RaAg2GeS4 (space group Ama2) by r²SCAN+rVV10 → net moment per formula unit 0.00 μB
Ni2Fe (space group P2/m) by DFT (PBEsol) → magnetic moment 3.85 μB per formula unit
LiLuO2 (space group P21/m) by HSE06 hybrid DFT → magnetic moment 0.00 μB per formula unit
Fe15O16 (space group P1) by r²SCAN+U → total magnetic moment 4.00 μB per formula unit
AgCuCrF6 (space group C2/c) by r²SCAN+U → magnetic moment 0.00 μB per formula unit
Mg2ScNbO6 (space group R3) by r²SCAN+rVV10 → net magnetic moment 0.00 μB/formula unit
Ge3Te5 (space group R-3m) by r²SCAN+rVV10 → total spin moment 0.00 μB/formula unit
MnPtZn (space group P-62m) by r2SCAN meta-GGA → net magnetisation 0.00 μB per formula unit
CaV2O5 (space group Pmmn) by r2SCAN meta-GGA → total magnetic moment per formula unit 0.00 μB
La2InFeO6 (space group R-3) by HSE06 hybrid DFT (remark: not the ground state) → net magnetisation 5.0 μB per formula unit
CdFeMn4O8 (space group F-43m) by r2SCAN meta-GGA (remark: another spin order may be lower) → total spin moment 12.00 μB/formula unit
Tl2Pb2OsO6 (space group C2/m) by r2SCAN meta-GGA → total spin moment 2.00 μB/formula unit
TmAg2AsSe4 (space group P2) by r2SCAN meta-GGA (remark: 4f moments left out) → net moment 0.00 μB/formula unit
ZnWSiN4 (space group I212121) by r2SCAN meta-GGA → total spin moment per formula unit 0.00 μB
ZrGe2O6 (space group P-31m) by r²SCAN+rVV10 → magnetic moment 0.00 μB/formula unit
Fe7Pd2 (space group P-3m1) by DFT-LDA (remark: another spin order may be lower) → total magnetic moment per formula unit 19.26 μB